formula & space group & functional & result \\
\hline
Ca$_3$Pb$_2$Se$_6$Sn & C2/m & rev-vdW-DF2 & unit-cell volume (24 atoms) 674.9 Å³; volume per atom 28.12 Å³ \\
MgZn & R$\bar{3}$m & DFT-PBEsol & unit-cell volume (hexagonal axes) 103.9 Å³; number of formula units Z 3 \\
NbO$_5$Ru & P$\bar{1}$ & HSE06+D3 & unit-cell volume 307.4 Å³; number of formula units Z 4; volume per atom 10.98 Å³ \\
CaO$_3$Sn & Cmcm & DFT-HSE06 & unit-cell volume 243.4 Å³; number of formula units Z 4 \\
Al$_2$Co$_3$PtRh$_2$ & Pmmm & DFT-PBEsol & unit-cell volume 100.6 Å³; number of atoms in the cell 8 \\
Nb3PtN & Pmmm & DFT-r2SCAN & unit-cell volume 74.25 Å³; number of formula units Z 1 \\
SSe$_3$Sn$_4$ & Pmm2 & optB88-vdW & unit-cell volume 219.2 Å³; number of formula units Z 1 \\
N$_3$Sc$_4$Si & P6$_3$/mmc & DFT-r2SCAN & unit-cell volume (16 atoms) 211.0 Å³ \\
Au$_5$Ba$_{12}$Ir$_2$ & C2/m & DFT-r2SCAN & unit-cell volume (Z = 2) 1606 Å³; volume per atom 42.27 Å³ \\
Cd$_3$MgS$_2$Se$_2$ & R3m & DFT-PBEsol & unit-cell volume (hexagonal axes) 490.8 Å³; number of formula units Z 3 \\
Au$_4$Pd$_2$Ti & C2/m & BEEF-vdW & unit-cell volume 240.9 Å³; number of atoms in the cell 14; volume per atom 17.21 Å³ \\
O$_8$TaTi$_2$Zr & P422 & DFT-PBEsol & unit-cell volume (12 atoms) 122.0 Å³ \\